intermetallic MgAg5Zn6 [#71] | r2SCAN | absorptive part of the interband relative permittivity at 3 eV: 8.1 | absorptive part of the interband relative permittivity at 5 eV: 2.7
intermetallic TiCo7 [#225] | MACE-MPA-0 (machine-learned potential) | longitudinal acoustic velocity (polycrystalline average): 5.872 km/s | vt (polycrystal): 3.059 km/s | Debye temperature (elastic): 453.5 K
IrPtGe2 (iridium platinum germanide) [#31] | r2SCAN | mean Bader charge on iridium atoms: -0.61 e | mean Bader charge on platinum atoms: -0.66 e | mean Bader charge on germanium atoms: 0.63 e
BiAuSeS [#160] | r2SCAN+rVV10 (remark: has imaginary modes) | wavenumber of the most imaginary phonon mode: -11 cm-1 | highest phonon frequency ω_max: 383 cm-1 | frequency of the highest longitudinal optical (LO) mode at the Γ point: 383 cm-1
C4H2F2N2O3 [#19] | HSE06 | calculated energy gap: 5.0 eV
Bi5Zr2O12 (bismuth zirconium oxide) [#12], (20-1)-oriented surface, terminated by half a plane of Bi, with Bi and 2 O beneath | r2SCAN | out-of-plane displacement of outer bismuth atoms (positive away from the slab centre): -0.25 Å
FeSbTe [P21/c] | r2SCAN's bands fitted to HSE06's (with spin-orbit coupling) | bandgap of the input band structure (HSE06 with SOC): 0.72 eV
amorphous SbTeSe (atomic ratio Sb:Te:Se = 29:63:8) | r2SCAN with HSE06's shift (remark: a learned potential made the glass) | n(1550 nm): 4.816